Task: estimate the r²SCAN result for Cu5AlO4 in P4/mmm.
Answer: cell volume (Z = 1) 107.7 Å³

Q: What does PET-MAD-S 1.6 (machine-learned potential) give for hexagonal NaAuSe in No. 194?
A: The cell volume is 138.1 Å³ and the number of formula units Z is 2.